First-principles data

[PBE+D3(BJ)] BiSeS [C2/m]: unit cell volume (24 atoms) = 596.6 Å³, volume per atom = 24.86 Å³
[DFT-PBEsol] tetragonal SnHfO4 [I41/amd]: unit cell volume (24 atoms) = 308.2 Å³, volume per atom = 12.84 Å³
[DFT-PBEsol] monoclinic NiW3Ti2 [C2]: unit cell volume (12 atoms) = 181.3 Å³
[hybrid DFT (HSE06)] tetragonal Bi3AlNi12 [P4/mmm]: unit cell volume (16 atoms) = 204.6 Å³, volume per atom = 12.79 Å³
[SevenNet-0 (machine-learned potential)] B2 TiPd [Pm-3m]: unit cell volume = 32.19 Å³, number of formula units Z = 1
[DFT (r2SCAN)] hexagonal ZrCsTe2 [P63/mmc]: unit cell volume (Z = 2) = 282.1 Å³
[DFT (r2SCAN)] tetragonal MgPmGe [I4/mmm]: unit cell volume = 282.1 Å³, number of atoms in the cell = 12
[DFT-PBE] Li2In2Ta3NbN8 [C222]: unit cell volume = 350.0 Å³, number of formula units Z = 2
[DFT (r2SCAN)] Ti2Nb3Ni4Ir11 [P4/mmm]: unit cell volume = 279.0 Å³, number of atoms in the cell = 20, volume per atom = 13.95 Å³
[DFT-PBEsol] cubic PbHfSr2O6 [Fm-3m]: unit cell volume (Z = 4) = 574.6 Å³
[DFT (LDA)] hexagonal Ag5Sc [P-62m]: unit cell volume = 99.65 Å³, number of formula units Z = 1
[r2SCAN+U] monoclinic Ti2Ga2O7 [C2/m]: unit cell volume (Z = 2) = 264.2 Å³
[DFT-PBE] tetragonal V2P [P4/nmm]: unit cell volume (6 atoms) = 76.80 Å³
[MS1] tetragonal CuLaBaO4 [I4mm]: unit cell volume = 197.7 Å³, number of atoms in the cell = 14
[r2SCAN+rVV10] orthorhombic CaFrI3 [Cmcm]: unit cell volume = 878.6 Å³, number of formula units Z = 4
[r2SCAN+U] monoclinic NbScNi2O6 [Pc]: unit cell volume (20 atoms) = 209.0 Å³, volume per atom = 10.45 Å³
[DFT (LDA)] orthorhombic LaAt3 [Cmcm]: unit cell volume = 644.5 Å³, number of atoms in the cell = 16
[r2SCAN+rVV10] cubic IrRuMnGe [F-43m]: unit cell volume (16 atoms) = 216.0 Å³
[MACE-MPA-0 (machine-learned potential)] orthorhombic InZn2PdSr [Imm2]: unit cell volume = 225.0 Å³, number of formula units Z = 2
[DFT (r2SCAN)] GaNb2S4 [Imm2]: unit cell volume (Z = 2) = 290.6 Å³, volume per atom = 20.76 Å³
[DFT-PBE] orthorhombic In2PtSr [Cmcm]: unit cell volume (16 atoms) = 403.3 Å³
[SevenNet-0 (machine-learned potential)] tetragonal ZnIrFe2 [P4/mmm]: unit cell volume = 52.51 Å³, number of formula units Z = 1
[MACE-MPA-0 (machine-learned potential)] monoclinic NiPtGe2 [P21/m]: unit cell volume (8 atoms) = 123.3 Å³, volume per atom = 15.41 Å³
[DFT-PBE] tetragonal GaPd4 [I4/m]: unit cell volume (10 atoms) = 151.2 Å³